First-principles data

r2SCAN+rVV10 run on C15H11BrF3NO2S in P21 finished: electrons per atom (filled shells, N 2p) = 3.2, band centre from the valence band top (filled shells, N 2p) = -4.28 eV, electrons per atom (filled shells, S 3p) = 3.7, band centre from the valence band top (filled shells, S 3p) = -3.23 eV, electrons per atom (filled shells, Br 4p) = 5.0, band centre from the valence band top (filled shells, Br 4p) = -2.57 eV
r2SCAN+rVV10 run on Br5CGd3 in P-1 finished: electrons per atom (filled shells, Br 4p) = 5.3, band centre from the valence band top (filled shells, Br 4p) = -5.06 eV
r2SCAN run on AuIn3La6 in Pnnm finished: electrons per atom (filled shells, In 5s) = 1.2, band centre from the Fermi level (filled shells, In 5s) = -5.15 eV, electrons per atom (filled shells, In 5p) = 2.1, band centre from the Fermi level (filled shells, In 5p) = -1.18 eV
r2SCAN run on LaNi2Rh in R-3m finished: electrons per atom (filled shells, Rh 4d) = 8.3, band centre from the Fermi level (filled shells, Rh 4d) = -2.59 eV
r2SCAN run on CsPa2O6 in Fd-3m finished: electrons per atom (filled shells, O 2p) = 4.6, band centre from the Fermi level (filled shells, O 2p) = -1.74 eV
r2SCAN run on Al8Fe4Sr in I4/mmm finished: electrons per atom (filled shells, Fe 3d) = 6.9, band centre from the Fermi level (filled shells, Fe 3d) = -2.42 eV, electrons per atom (filled shells, Al 3p) = 2.3, band centre from the Fermi level (filled shells, Al 3p) = -3.63 eV
r2SCAN run on Sr2Ni3GaGe4 in P-4m2 finished: electrons per atom (filled shells, Ge 4s) = 1.5, band centre from the Fermi level (filled shells, Ge 4s) = -8.71 eV, electrons per atom (filled shells, Ge 4p) = 3.2, band centre from the Fermi level (filled shells, Ge 4p) = -3.06 eV
r2SCAN run on Ga4Ir2Sr3 in C2/m finished: electrons per atom (filled shells, Ir 5d) = 8.3, band centre from the Fermi level (filled shells, Ir 5d) = -2.31 eV, electrons per atom (filled shells, Ga 4s) = 1.4, band centre from the Fermi level (filled shells, Ga 4s) = -6.23 eV, electrons per atom (filled shells, Ga 4p) = 2.4, band centre from the Fermi level (filled shells, Ga 4p) = -2.18 eV
r2SCAN run on Pb (elemental lead) in Im-3m finished: electrons per atom (filled shells, Pb 6s) = 1.8, band centre from the Fermi level (filled shells, Pb 6s) = -8.24 eV, electrons per atom (filled shells, Pb 6p) = 2.1, band centre from the Fermi level (filled shells, Pb 6p) = -2.70 eV
r2SCAN run on CsPt2B2 in C2/m finished: electrons per atom (filled shells, Cs 5p) = 6.0, band centre from the Fermi level (filled shells, Cs 5p) = -10.48 eV, electrons per atom (filled shells, Pt 5d) = 8.8, band centre from the Fermi level (filled shells, Pt 5d) = -4.36 eV, electrons per atom (filled shells, B 2p) = 2.6, band centre from the Fermi level (filled shells, B 2p) = -4.92 eV
r2SCAN run on BGaH3NaO10P2 in C2/c finished: electrons per atom (filled shells, B 2p) = 1.1, band centre from the valence band top (filled shells, B 2p) = -6.24 eV, electrons per atom (filled shells, P 3p) = 1.1, band centre from the valence band top (filled shells, P 3p) = -5.03 eV, electrons per atom (filled shells, O 2p) = 5.0, band centre from the valence band top (filled shells, O 2p) = -2.87 eV
r2SCAN+U run on post-perovskite Fe2O3 in Cmcm finished: electrons per atom (filled shells, Fe 3d) = 5.7, band centre from the valence band top (filled shells, Fe 3d) = -6.03 eV, electrons per atom (filled shells, O 2p) = 5.2, band centre from the valence band top (filled shells, O 2p) = -3.26 eV
r2SCAN+rVV10 run on C16H36I8N4O4Pb3 in P-1 finished: electrons per atom (filled shells, I 5p) = 5.4, band centre from the valence band top (filled shells, I 5p) = -1.18 eV
r2SCAN run on Au2RhZn3Zr3 in P-62m finished: electrons per atom (filled shells, Zr 4d) = 3.3, band centre from the Fermi level (filled shells, Zr 4d) = -2.23 eV, electrons per atom (filled shells, Rh 4d) = 8.5, band centre from the Fermi level (filled shells, Rh 4d) = -2.66 eV, electrons per atom (filled shells, Au 5d) = 9.5, band centre from the Fermi level (filled shells, Au 5d) = -5.54 eV
r2SCAN run on Ca2ScHfAs4 in P2/m finished: electrons per atom (filled shells, Sc 3d) = 1.7, electrons per atom (filled shells, Hf 5d) = 2.7, electrons per atom (filled shells, As 4s) = 1.7, band centre from the Fermi level (filled shells, As 4s) = -9.93 eV, electrons per atom (filled shells, As 4p) = 4.3, band centre from the Fermi level (filled shells, As 4p) = -1.79 eV
r2SCAN+rVV10 run on C10H12ClF6N4OPPtS in P-1 finished: electrons per atom (filled shells, Pt 5d) = 8.6, band centre from the valence band top (filled shells, Pt 5d) = -1.70 eV, electrons per atom (filled shells, C 2p) = 2.7, band centre from the valence band top (filled shells, C 2p) = -5.04 eV, electrons per atom (filled shells, P 3p) = 0.8, band centre from the valence band top (filled shells, P 3p) = -7.49 eV